compound & space group & method & result \\
\hline
tetragonal La₂FeTiPN₃ & No. 129 & r²SCAN & bulk modulus K 116 GPa \\
orthorhombic Ba₂InO & No. 63 & r2SCAN+rVV10 & formation energy per atom -1.62 eV atom⁻¹ \\